DFT results

Task: estimate the r²SCAN+U result for Cu3Fe4CmO12 (Im-3).
Answer: electron band mass 16.00 m_e

Q: What does MS0 give for N (#71) (under 6 GPa pressure)?
A: The electron band mass is 1.33 m_e.

Q: What does GGA-PBEsol give for InTiF5 (#44) (remark: doubtful)?
A: The electron band mass is 3.18 m_e.

Task: estimate the r²SCAN result for Gd5O4(SeO3)2Cl3 (#12).
Answer: electron band mass 8.20 m_e

Q: What does r²SCAN+D3(BJ) give for C8H18P2O4 (#12)?
A: The electron band mass is 2.57 m_e.

Task: estimate the rev-vdW-DF2 result for BaPb3O4 (#6).
Answer: electron band mass 0.39 m_e

Q: What does r²SCAN give for Ba2BiSbO6 (R-3)?
A: The electron band mass is 0.37 m_e.

Task: estimate the r²SCAN+U+rVV10 result for CsCrGe2Cl8 (#147).
Answer: electron band mass 3.50 m_e